Computed values

## orthorhombic NiGe (Pnma), (011) surface plane
PET-MAD results
E_ads(H2S, molecular) (MLIP energies and geometries): -0.52 eV